Computed values

Within DFT-r2SCAN, LaNbO4 (#88) is found to have a 2p orbital population per O atom (occupied states) of 4.8 and a centre of gravity of the occupied O 2p states with respect to the top of the valence band of -1.77 eV.
CaPd3Ge2 (C2/m) was studied in DFT-r2SCAN, where its 4d orbital population per Pd atom (occupied states) equals 9.3, its barycentre of the filled part of the Pd 4d band referenced to the Fermi energy equals -3.41 eV, its 4s orbital population per Ge atom (occupied states) equals 1.5, its barycentre of the filled part of the Ge 4s band referenced to the Fermi energy equals -8.89 eV, its 4p orbital population per Ge atom (occupied states) equals 3.0 and its barycentre of the filled part of the Ge 4p band referenced to the Fermi energy equals -3.29 eV.
La3Pt4Al2 (C2/m) was studied in DFT-r2SCAN, where its 5d orbital population per La atom (occupied states) equals 2.1, its barycentre of the filled part of the La 5d band referenced to the Fermi energy equals -2.59 eV, its 4f orbital population per La atom (occupied states) equals 0.2, its barycentre of the filled part of the La 4f band referenced to the Fermi energy equals -2.30 eV, its 5d orbital population per Pt atom (occupied states) equals 9.0 and its barycentre of the filled part of the Pt 5d band referenced to the Fermi energy equals -3.65 eV.
ScMnB4 (P6/mmm) was studied in DFT-r2SCAN, where its 3d orbital population per Sc atom (occupied states) equals 1.9, its barycentre of the filled part of the Sc 3d band referenced to the Fermi energy equals -2.86 eV, its 3d orbital population per Mn atom (occupied states) equals 5.6, its barycentre of the filled part of the Mn 3d band referenced to the Fermi energy equals -2.93 eV, its 2p orbital population per B atom (occupied states) equals 2.6 and its barycentre of the filled part of the B 2p band referenced to the Fermi energy equals -4.78 eV.
Within DFT-r2SCAN, Sc5Si2As (I4/mcm) is found to have a 3d orbital population per Sc atom (occupied states) of 1.9, a barycentre of the filled part of the Sc 3d band referenced to the Fermi energy of -1.63 eV, a 3p orbital population per Si atom (occupied states) of 3.3, a barycentre of the filled part of the Si 3p band referenced to the Fermi energy of -2.73 eV, a 4s orbital population per As atom (occupied states) of 1.6 and a barycentre of the filled part of the As 4s band referenced to the Fermi energy of -11.51 eV.
Within DFT-r2SCAN, Ag3SiCl2F6 (C2/m) is found to have a 4d orbital population per Ag atom (occupied states) of 9.7, a barycentre of the filled part of the Ag 4d band referenced to the Fermi energy of -2.12 eV, a 3p orbital population per Si atom (occupied states) of 0.6, a barycentre of the filled part of the Si 3p band referenced to the Fermi energy of -6.09 eV, a 3p orbital population per Cl atom (occupied states) of 5.4 and a barycentre of the filled part of the Cl 3p band referenced to the Fermi energy of -2.92 eV.
La3UO7 (#63) was studied in r2SCAN+U, where its 5f orbital population per U atom (occupied states) equals 2.6, its centre of gravity of the occupied U 5f states with respect to the top of the valence band equals -1.65 eV, its 2p orbital population per O atom (occupied states) equals 4.7 and its centre of gravity of the occupied O 2p states with respect to the top of the valence band equals -2.80 eV.
Within r2SCAN+rVV10, C12H16N2O (#2) is found to have a 2p orbital population per C atom (occupied states) of 2.8, a centre of gravity of the occupied C 2p states with respect to the top of the valence band of -5.30 eV, a 1s orbital population per H atom (occupied states) of 0.6, a centre of gravity of the occupied H 1s states with respect to the top of the valence band of -5.89 eV, a 2p orbital population per O atom (occupied states) of 4.7 and a centre of gravity of the occupied O 2p states with respect to the top of the valence band of -3.45 eV.
Hf3Pd2PtAl3 (#174) was studied in DFT-r2SCAN, where its 3p orbital population per Al atom (occupied states) equals 2.4 and its barycentre of the filled part of the Al 3p band referenced to the Fermi energy equals -3.09 eV.
Within DFT-r2SCAN, Fr2RbGdF6 (#225) is found to have a 4p orbital population per Rb atom (occupied states) of 6.0, a centre of gravity of the occupied Rb 4p states with respect to the top of the valence band of -7.18 eV, a 5d orbital population per Gd atom (occupied states) of 1.0, a centre of gravity of the occupied Gd 5d states with respect to the top of the valence band of -2.06 eV, a 4f orbital population per Gd atom (occupied states) of 7.1 and a centre of gravity of the occupied Gd 4f states with respect to the top of the valence band of -0.63 eV.
BaCaGaF7 (#13) was studied in DFT-r2SCAN, where its 5p orbital population per Ba atom (occupied states) equals 5.9, its centre of gravity of the occupied Ba 5p states with respect to the top of the valence band equals -8.56 eV, its 4s orbital population per Ga atom (occupied states) equals 0.4, its centre of gravity of the occupied Ga 4s states with respect to the top of the valence band equals -5.02 eV, its 4p orbital population per Ga atom (occupied states) equals 0.6 and its centre of gravity of the occupied Ga 4p states with respect to the top of the valence band equals -3.19 eV.
skutterudite Sn3Ir2S3 (R-3) was studied in DFT-r2SCAN, where its 5s orbital population per Sn atom (occupied states) equals 1.5, its centre of gravity of the occupied Sn 5s states with respect to the top of the valence band equals -7.47 eV, its 5p orbital population per Sn atom (occupied states) equals 2.2, its 5d orbital population per Ir atom (occupied states) equals 8.0, its centre of gravity of the occupied Ir 5d states with respect to the top of the valence band equals -2.97 eV and its 3p orbital population per S atom (occupied states) equals 4.5.
Within r2SCAN+U, MgFeGeO4 (Imma) is found to have a 2p orbital population per O atom (occupied states) of 5.2 and a centre of gravity of the occupied O 2p states with respect to the top of the valence band of -4.30 eV.
Within DFT-r2SCAN, Mn4Pd15Au (P4/mmm) is found to have a 3d orbital population per Mn atom (occupied states) of 5.4, a barycentre of the filled part of the Mn 3d band referenced to the Fermi energy of -2.89 eV, a 4d orbital population per Pd atom (occupied states) of 9.4, a barycentre of the filled part of the Pd 4d band referenced to the Fermi energy of -2.61 eV, a 5d orbital population per Au atom (occupied states) of 9.7 and a barycentre of the filled part of the Au 5d band referenced to the Fermi energy of -4.13 eV.
Within r2SCAN+rVV10, EuSnBr4 (#166) is found to have a 4p orbital population per Br atom (occupied states) of 5.3 and a barycentre of the filled part of the Br 4p band referenced to the Fermi energy of -4.54 eV.
Within r2SCAN+rVV10, BaPdBi3 (Pmn21) is found to have a 6p orbital population per Bi atom (occupied states) of 3.5 and a barycentre of the filled part of the Bi 6p band referenced to the Fermi energy of -2.68 eV.
Within DFT-r2SCAN, Ti3CrCo2 (#123) is found to have a 3d orbital population per Ti atom (occupied states) of 2.9, a barycentre of the filled part of the Ti 3d band referenced to the Fermi energy of -1.99 eV, a 3d orbital population per Cr atom (occupied states) of 5.2, a barycentre of the filled part of the Cr 3d band referenced to the Fermi energy of -1.72 eV, a 3d orbital population per Co atom (occupied states) of 7.8 and a barycentre of the filled part of the Co 3d band referenced to the Fermi energy of -2.43 eV.
C20H14ClNO4 (P-1) was studied in r2SCAN+rVV10, where its 2p orbital population per N atom (occupied states) equals 3.0, its centre of gravity of the occupied N 2p states with respect to the top of the valence band equals -6.01 eV, its 3p orbital population per Cl atom (occupied states) equals 5.1 and its centre of gravity of the occupied Cl 3p states with respect to the top of the valence band equals -3.55 eV.
Y2Sc4Si3O2 (#139) was studied in DFT-r2SCAN, where its 4d orbital population per Y atom (occupied states) equals 1.9, its barycentre of the filled part of the Y 4d band referenced to the Fermi energy equals -2.60 eV, its 3d orbital population per Sc atom (occupied states) equals 1.7, its barycentre of the filled part of the Sc 3d band referenced to the Fermi energy equals -2.97 eV, its 3p orbital population per Si atom (occupied states) equals 3.4 and its barycentre of the filled part of the Si 3p band referenced to the Fermi energy equals -2.31 eV.
Within r2SCAN+rVV10, C16H17NO6 (#2) is found to have a 2p orbital population per C atom (occupied states) of 2.7, a centre of gravity of the occupied C 2p states with respect to the top of the valence band of -4.95 eV, a 1s orbital population per H atom (occupied states) of 0.7, a centre of gravity of the occupied H 1s states with respect to the top of the valence band of -5.27 eV, a 2p orbital population per O atom (occupied states) of 4.4 and a centre of gravity of the occupied O 2p states with respect to the top of the valence band of -3.92 eV.
Within r2SCAN+U, Mn13Fe3O32 (#12) is found to have a 3d orbital population per Mn atom (occupied states) of 4.8, a centre of gravity of the occupied Mn 3d states with respect to the top of the valence band of -3.85 eV, a 3d orbital population per Fe atom (occupied states) of 5.9, a centre of gravity of the occupied Fe 3d states with respect to the top of the valence band of -3.72 eV, a 2p orbital population per O atom (occupied states) of 4.8 and a centre of gravity of the occupied O 2p states with respect to the top of the valence band of -2.86 eV.
Within r2SCAN+rVV10, Sc4GeTe4 (C2/m) is found to have a 5s orbital population per Te atom (occupied states) of 1.8, a barycentre of the filled part of the Te 5s band referenced to the Fermi energy of -11.33 eV, a 5p orbital population per Te atom (occupied states) of 4.6 and a barycentre of the filled part of the Te 5p band referenced to the Fermi energy of -2.91 eV.
InPuCl5 (P1) was studied in r2SCAN+U, where its 5s orbital population per In atom (occupied states) equals 1.4, its centre of gravity of the occupied In 5s states with respect to the top of the valence band equals -3.03 eV, its 5p orbital population per In atom (occupied states) equals 1.0, its 6d orbital population per Pu atom (occupied states) equals 1.7, its 5f orbital population per Pu atom (occupied states) equals 5.2 and its centre of gravity of the occupied Pu 5f states with respect to the top of the valence band equals -0.77 eV.
C18H24CuN12O10V2 (#2) was studied in r2SCAN+rVV10, where its 3d orbital population per Cu atom (occupied states) equals 9.3, its centre of gravity of the occupied Cu 3d states with respect to the top of the valence band equals -2.10 eV, its 3d orbital population per V atom (occupied states) equals 3.0, its centre of gravity of the occupied V 3d states with respect to the top of the valence band equals -3.67 eV, its 2p orbital population per C atom (occupied states) equals 2.7 and its centre of gravity of the occupied C 2p states with respect to the top of the valence band equals -5.46 eV.
Within DFT-r2SCAN, Cu11As3 (#38) is found to have a 3d orbital population per Cu atom (occupied states) of 9.8, a barycentre of the filled part of the Cu 3d band referenced to the Fermi energy of -3.28 eV, a 4s orbital population per As atom (occupied states) of 1.8, a barycentre of the filled part of the As 4s band referenced to the Fermi energy of -11.71 eV, a 4p orbital population per As atom (occupied states) of 4.1 and a barycentre of the filled part of the As 4p band referenced to the Fermi energy of -4.80 eV.
C8H5FeNO2S (#11) was studied in r2SCAN+rVV10, where its 2p orbital population per C atom (occupied states) equals 2.6, its centre of gravity of the occupied C 2p states with respect to the top of the valence band equals -5.53 eV, its 2p orbital population per O atom (occupied states) equals 4.4, its centre of gravity of the occupied O 2p states with respect to the top of the valence band equals -6.79 eV, its 3p orbital population per S atom (occupied states) equals 4.3 and its centre of gravity of the occupied S 3p states with respect to the top of the valence band equals -1.70 eV.
CuSbAs2 (#122) was studied in r2SCAN+rVV10, where its 3d orbital population per Cu atom (occupied states) equals 9.7, its barycentre of the filled part of the Cu 3d band referenced to the Fermi energy equals -3.31 eV, its 5s orbital population per Sb atom (occupied states) equals 1.6, its barycentre of the filled part of the Sb 5s band referenced to the Fermi energy equals -10.63 eV, its 5p orbital population per Sb atom (occupied states) equals 2.9 and its 4s orbital population per As atom (occupied states) equals 1.7.
Within DFT-r2SCAN, Y6Al2CN (Fm-3m) is found to have a 4d orbital population per Y atom (occupied states) of 1.9, a barycentre of the filled part of the Y 4d band referenced to the Fermi energy of -2.14 eV, a 3p orbital population per Al atom (occupied states) of 2.6, a barycentre of the filled part of the Al 3p band referenced to the Fermi energy of -1.48 eV, a 2p orbital population per C atom (occupied states) of 3.4 and a barycentre of the filled part of the C 2p band referenced to the Fermi energy of -2.24 eV.
Within DFT-r2SCAN, KNa2NpO5 (Immm) is found to have a 2p orbital population per O atom (occupied states) of 4.7 and a centre of gravity of the occupied O 2p states with respect to the top of the valence band of -2.07 eV.
Within r2SCAN+rVV10, Ac4Bi2N2S (#12) is found to have a 6s orbital population per Bi atom (occupied states) of 1.6, a barycentre of the filled part of the Bi 6s band referenced to the Fermi energy of -10.43 eV, a 6p orbital population per Bi atom (occupied states) of 3.4, a barycentre of the filled part of the Bi 6p band referenced to the Fermi energy of -1.87 eV, a 6d orbital population per Ac atom (occupied states) of 1.6 and a barycentre of the filled part of the Ac 6d band referenced to the Fermi energy of -2.80 eV.
C17H14O2 (#9) was studied in r2SCAN+rVV10, where its 2p orbital population per C atom (occupied states) equals 2.8, its centre of gravity of the occupied C 2p states with respect to the top of the valence band equals -4.93 eV, its 1s orbital population per H atom (occupied states) equals 0.7, its centre of gravity of the occupied H 1s states with respect to the top of the valence band equals -6.06 eV, its 2p orbital population per O atom (occupied states) equals 4.7 and its centre of gravity of the occupied O 2p states with respect to the top of the valence band equals -4.15 eV.
Within DFT-r2SCAN, BaIrIn6 (#123) is found to have a 5p orbital population per Ba atom (occupied states) of 5.9, a barycentre of the filled part of the Ba 5p band referenced to the Fermi energy of -13.97 eV, a 5d orbital population per Ir atom (occupied states) of 8.2, a barycentre of the filled part of the Ir 5d band referenced to the Fermi energy of -2.18 eV, a 5s orbital population per In atom (occupied states) of 1.1 and a barycentre of the filled part of the In 5s band referenced to the Fermi energy of -5.73 eV.